Simulation summary

Fr3Fe2Cl9 in P63/mmc, hexagonal; r2SCAN+U+rVV10; phonon entropy S_ph(50 K): 112 J/(mol K); phonon entropy S_ph(100 K): 249 J/(mol K); phonon entropy S_ph(200 K): 447 J/(mol K); phonon entropy S_ph(298 K): 575 J/(mol K); phonon entropy S_ph(600 K): 813 J/(mol K); phonon entropy S_ph(1000 K): 990 J/(mol K)
Zn3ScAlO6 in R3m, rhombohedral; r2SCAN; phonon entropy S_ph(50 K): 10 J/(mol K); phonon entropy S_ph(100 K): 44 J/(mol K); phonon entropy S_ph(200 K): 123 J/(mol K); phonon entropy S_ph(298 K): 197 J/(mol K); phonon entropy S_ph(600 K): 361 J/(mol K); phonon entropy S_ph(1000 K): 494 J/(mol K)
Li5ReN4 in Pmmn; r2SCAN; phonon entropy S_ph(50 K): 6 J/(mol K); phonon entropy S_ph(100 K): 26 J/(mol K); phonon entropy S_ph(200 K): 86 J/(mol K); phonon entropy S_ph(298 K): 147 J/(mol K); phonon entropy S_ph(600 K): 289 J/(mol K); phonon entropy S_ph(1000 K): 408 J/(mol K)
BaMnB2O5 in P21/c, monoclinic; r2SCAN+U; phonon entropy S_ph(50 K): 13.5 J/(mol K); phonon entropy S_ph(100 K): 47.7 J/(mol K); phonon entropy S_ph(200 K): 114.3 J/(mol K); phonon entropy S_ph(298 K): 166.5 J/(mol K); phonon entropy S_ph(600 K): 286.2 J/(mol K); phonon entropy S_ph(1000 K): 388.8 J/(mol K)